Computed values

Formula, Symmetry, Theory, Remark, Heat of formation [eV/atom]
ordered Ba0.5Sr0.5TiO3, Fm-3m, r2SCAN meta-GGA, doubtful: it includes the strain energy of another functional's geometry, -3.44